r²SCAN gives Cs2TcF6 [P-3m1] (at 300 K) a phononic part of the thermal conductivity of 1.0 W/m-K, a lattice thermal conductivity without isotope scattering of 1.0 W/m-K, a lattice thermal conductivity at a crystallite size of 100 nm of 0.93 W/m-K, a thermal diffusivity of the lattice of 0.53 mm²/s, a constant-volume heat capacity of 1.92 MJ/(m³ K) and a heat-capacity-weighted anharmonic linewidth-to-frequency ratio in percent of 7.5.

r²SCAN gives Ca3Ta2O8 [C2/c] (at 300 K) a phonon thermal conductivity along the a axis of 2.1 W/m-K, a lattice contribution to the b-axis thermal conductivity of 1.8 W/m-K and a c-axis phonon thermal conductivity kph of 2.1 W/m-K.